First-principles data

r²SCAN predicts that SbN [P63mc] has an energy of formation of 0.67 eV per atom.